Crystal	Symmetry	Case	Functional	Remark	Result
epsilon-dititanium nitride	-	Hf substitutional on Ti, 6.25% Hf doping	DFT (PBEsol)	-	density of states within about 0.4 eV of the Fermi level 0.504 states/eV per atom
Y6In2CO	Fm-3m, cubic	neutral interstitial In, supercell of 30 atoms	DFT-LDA	-	density of states within about 0.4 eV of the Fermi level 0.483 states/eV per atom
AuCu2Zn	I4/mmm	In substituting for Au, 1 in 8	r²SCAN+D3(BJ)-ATM	-	density of states within about 0.4 eV of the Fermi level 0.284 states/eV per atom
CoSeS	P213, cubic	Te substitutional on S, 1/8 substitution	DFT (PBEsol)	-	density of states within about 0.4 eV of the Fermi level 0.714 states/eV per atom
Au9InSn2	P-6m2, hexagonal	-	r2SCAN meta-GGA	-	density of states within about 0.4 eV of the Fermi level 0.300 states/eV per atom
CuGeAsTe	R3m	-	r2SCAN meta-GGA	-	density of states within about 0.4 eV of the Fermi level 0.274 states/eV per atom
RuZn3	I4/mmm, tetragonal	-	DFT-LDA	-	density of states within about 0.4 eV of the Fermi level 0.438 states/eV per atom
Hf4MoPd3	P4/mmm, tetragonal	-	DFT-LDA	-	density of states within about 0.4 eV of the Fermi level 0.879 states/eV per atom
Sr6Zn5Al	P2/m, monoclinic	Pb substitutional on Al, 1/4 substitution	optB88-vdW	-	density of states within about 0.4 eV of the Fermi level 0.679 states/eV per atom
VCo7	Fm-3m	Mn substituting for V, 1 in 4	r²SCAN+rVV10	doubtful	density of states within about 0.4 eV of the Fermi level 0.726 states/eV per atom; spin polarisation near the Fermi level -56.74 %; net spin moment of the cell 46.04 μB; largest spin moment on one atom 3.563 μB
W2CoIr	Pmma, orthorhombic	ε_biax = -2.25% in the (010) plane	DFT-LDA	-	density of states within about 0.4 eV of the Fermi level 0.768 states/eV per atom
A15 Mo3Ir	-	-	HISS	-	density of states within about 0.4 eV of the Fermi level 0.788 states/eV per atom